Computed values

| Compound | Space group | measured | Method | Result |
|---|---|---|---|---|
| Cu$_2$NiLa$_3$ | Pnma, No. 62 | - | r²SCAN | plasma energy ħω_p 2.03 eV; v$_F$,rms 2.04 ×10⁵ m/s; ρ$_0$ × λ 26.4 ×10⁻¹⁶ Ω m²; minimum unscreened plasma frequency 1.75 eV; largest intraband plasma frequency 2.22 eV; ρλ product along the best axis 23.2 ×10⁻¹⁶ Ω m² |
| Sc2Ti2Sn2N | I4/mmm | - | r²SCAN | plasma energy ħω_p 2.29 eV; v$_F$,rms 2.33 ×10⁵ m/s; ρ$_0$ × λ 24.3 ×10⁻¹⁶ Ω m²; minimum unscreened plasma frequency 2.27 eV; largest intraband plasma frequency 2.32 eV; ρλ product along the best axis 24.1 ×10⁻¹⁶ Ω m² |
| InTiNi$_2$ | P4/mmm, No. 123 | - | r²SCAN | plasma energy ħω_p 4.04 eV; v$_F$,rms 4.30 ×10⁵ m/s; ρ$_0$ × λ 14.5 ×10⁻¹⁶ Ω m²; minimum unscreened plasma frequency 3.00 eV; largest intraband plasma frequency 4.47 eV; ρλ product along the best axis 12.1 ×10⁻¹⁶ Ω m² |
| Ga$_3$ZnZr$_2$ | Fmmm, No. 69 | - | r²SCAN | plasma energy ħω_p 4.01 eV; v$_F$,rms 6.12 ×10⁵ m/s; ρ$_0$ × λ 19.4 ×10⁻¹⁶ Ω m²; minimum unscreened plasma frequency 2.46 eV; largest intraband plasma frequency 6.00 eV; ρλ product along the best axis 9.14 ×10⁻¹⁶ Ω m² |
| Pd$_2$Y$_5$ | C2/c, No. 15 | - | r²SCAN | plasma energy ħω_p 1.78 eV; v$_F$,rms 1.69 ×10⁵ m/s; ρ$_0$ × λ 28.0 ×10⁻¹⁶ Ω m²; minimum unscreened plasma frequency 1.64 eV; largest intraband plasma frequency 1.94 eV; ρλ product along the best axis 24.4 ×10⁻¹⁶ Ω m² |
| Zr3Cu2Zn3 | P-62m | - | r²SCAN | plasma energy ħω_p 3.04 eV; v$_F$,rms 2.55 ×10⁵ m/s; ρ$_0$ × λ 14.2 ×10⁻¹⁶ Ω m²; minimum unscreened plasma frequency 1.88 eV; largest intraband plasma frequency 4.54 eV; ρλ product along the best axis 6.51 ×10⁻¹⁶ Ω m² |
| InZr4N3 | P63/mmc | - | r²SCAN | plasma energy ħω_p 2.46 eV; v$_F$,rms 3.64 ×10⁵ m/s; ρ$_0$ × λ 31.9 ×10⁻¹⁶ Ω m²; minimum unscreened plasma frequency 2.42 eV; largest intraband plasma frequency 2.55 eV; ρλ product along the best axis 30.4 ×10⁻¹⁶ Ω m² |
| Zn$_2$Pt$_2$MgSr | P$\bar{3}$m1, No. 164 | - | r²SCAN | plasma energy ħω_p 5.10 eV; v$_F$,rms 7.58 ×10⁵ m/s; ρ$_0$ × λ 15.3 ×10⁻¹⁶ Ω m²; minimum unscreened plasma frequency 3.72 eV; largest intraband plasma frequency 5.67 eV; ρλ product along the best axis 12.6 ×10⁻¹⁶ Ω m² |
| GaY$_4$AsSe$_2$ | P2/m, No. 10 | - | r²SCAN | plasma energy ħω_p 2.38 eV; v$_F$,rms 5.22 ×10⁵ m/s; ρ$_0$ × λ 47.2 ×10⁻¹⁶ Ω m²; minimum unscreened plasma frequency 2.23 eV; largest intraband plasma frequency 2.52 eV; ρλ product along the best axis 41.7 ×10⁻¹⁶ Ω m² |
| Rh$_2$MgSb | Fm$\bar{3}$m, No. 225 | - | r²SCAN | plasma energy ħω_p 4.91 eV; v$_F$,rms 5.41 ×10⁵ m/s; ρ$_0$ × λ 12.1 ×10⁻¹⁶ Ω m²; spin polarisation of the current 53 % |
| V5Si | Cmmm | - | r²SCAN | plasma energy ħω_p 3.17 eV; v$_F$,rms 2.56 ×10⁵ m/s; ρ$_0$ × λ 13.8 ×10⁻¹⁶ Ω m²; minimum unscreened plasma frequency 2.70 eV; largest intraband plasma frequency 3.88 eV; ρλ product along the best axis 9.02 ×10⁻¹⁶ Ω m² |
| Sn$_2$Au$_7$Cs$_4$ | R$\bar{3}$m, No. 166 | - | r²SCAN | plasma energy ħω_p 2.33 eV; v$_F$,rms 5.33 ×10⁵ m/s; ρ$_0$ × λ 51.8 ×10⁻¹⁶ Ω m²; minimum unscreened plasma frequency 1.94 eV; largest intraband plasma frequency 2.97 eV; ρλ product along the best axis 34.7 ×10⁻¹⁶ Ω m² |
| SnRhLa$_3$ | Pnma, No. 62 | - | r²SCAN | plasma energy ħω_p 1.54 eV; v$_F$,rms 2.01 ×10⁵ m/s; ρ$_0$ × λ 44.5 ×10⁻¹⁶ Ω m²; minimum unscreened plasma frequency 1.00 eV; largest intraband plasma frequency 1.79 eV; ρλ product along the best axis 33.5 ×10⁻¹⁶ Ω m² |
| Zn$_5$TaTi$_6$ | Immm, No. 71 | - | r²SCAN | plasma energy ħω_p 1.78 eV; v$_F$,rms 1.65 ×10⁵ m/s; ρ$_0$ × λ 27.4 ×10⁻¹⁶ Ω m²; minimum unscreened plasma frequency 1.70 eV; largest intraband plasma frequency 1.83 eV; ρλ product along the best axis 25.3 ×10⁻¹⁶ Ω m² |
| CuAsTe | Pnma, No. 62 | - | r²SCAN | plasma energy ħω_p 1.77 eV; v$_F$,rms 4.04 ×10⁵ m/s; ρ$_0$ × λ 67.8 ×10⁻¹⁶ Ω m²; minimum unscreened plasma frequency 1.71 eV; largest intraband plasma frequency 1.85 eV; ρλ product along the best axis 63.0 ×10⁻¹⁶ Ω m² |
| Sn$_2$IrRhSr | P4/nmm, No. 129 | - | r²SCAN | plasma energy ħω_p 3.35 eV; v$_F$,rms 4.61 ×10⁵ m/s; ρ$_0$ × λ 21.7 ×10⁻¹⁶ Ω m²; minimum unscreened plasma frequency 2.00 eV; largest intraband plasma frequency 3.85 eV; ρλ product along the best axis 16.5 ×10⁻¹⁶ Ω m² |
| K | Cmcm | K (bcc, Im-3m): plasma energy 3.72 eV (optical) | r²SCAN | plasma energy ħω_p 4.28 eV; v$_F$,rms 8.56 ×10⁵ m/s; ρ$_0$ × λ 23.0 ×10⁻¹⁶ Ω m²; minimum unscreened plasma frequency 4.27 eV; largest intraband plasma frequency 4.29 eV; ρλ product along the best axis 22.8 ×10⁻¹⁶ Ω m² |
| HfIrPdZn | I-4m2 | - | r²SCAN | plasma energy ħω_p 5.11 eV; v$_F$,rms 7.64 ×10⁵ m/s; ρ$_0$ × λ 14.6 ×10⁻¹⁶ Ω m²; minimum unscreened plasma frequency 2.68 eV; largest intraband plasma frequency 8.00 eV; ρλ product along the best axis 6.11 ×10⁻¹⁶ Ω m² |
| In$_3$Pt$_2$Y$_2$ | C2/m, No. 12 | - | r²SCAN | plasma energy ħω_p 4.00 eV; v$_F$,rms 4.31 ×10⁵ m/s; ρ$_0$ × λ 15.0 ×10⁻¹⁶ Ω m²; minimum unscreened plasma frequency 3.62 eV; largest intraband plasma frequency 4.40 eV; ρλ product along the best axis 13.1 ×10⁻¹⁶ Ω m² |
| Zr$_5$Mg$_3$ | Cmmm, No. 65 | - | r²SCAN | plasma energy ħω_p 2.47 eV; v$_F$,rms 2.24 ×10⁵ m/s; ρ$_0$ × λ 19.4 ×10⁻¹⁶ Ω m²; minimum unscreened plasma frequency 2.25 eV; largest intraband plasma frequency 2.86 eV; ρλ product along the best axis 14.5 ×10⁻¹⁶ Ω m² |
| TiZrCa$_2$As$_4$ | P2/m, No. 10 | - | r²SCAN | plasma energy ħω_p 2.17 eV; v$_F$,rms 4.98 ×10⁵ m/s; ρ$_0$ × λ 54.0 ×10⁻¹⁶ Ω m²; minimum unscreened plasma frequency 1.87 eV; largest intraband plasma frequency 2.39 eV; ρλ product along the best axis 45.5 ×10⁻¹⁶ Ω m² |
| Rh$_5$Sc$_2$B$_4$ | Fmmm, No. 69 | - | r²SCAN | plasma energy ħω_p 3.20 eV; v$_F$,rms 3.93 ×10⁵ m/s; ρ$_0$ × λ 20.3 ×10⁻¹⁶ Ω m²; minimum unscreened plasma frequency 2.63 eV; largest intraband plasma frequency 3.57 eV; ρλ product along the best axis 15.6 ×10⁻¹⁶ Ω m² |
| In$_7$AgCa$_2$ | P$\bar{4}$m2, No. 115 | - | r²SCAN | plasma energy ħω_p 4.24 eV; v$_F$,rms 9.18 ×10⁵ m/s; ρ$_0$ × λ 26.0 ×10⁻¹⁶ Ω m²; minimum unscreened plasma frequency 2.16 eV; largest intraband plasma frequency 4.96 eV; ρλ product along the best axis 19.2 ×10⁻¹⁶ Ω m² |
| AlBa$_2$Ge$_2$ | Ibam, No. 72 | - | r²SCAN | plasma energy ħω_p 2.65 eV; v$_F$,rms 4.05 ×10⁵ m/s; ρ$_0$ × λ 30.0 ×10⁻¹⁶ Ω m²; minimum unscreened plasma frequency 1.35 eV; largest intraband plasma frequency 3.84 eV; ρλ product along the best axis 15.5 ×10⁻¹⁶ Ω m² |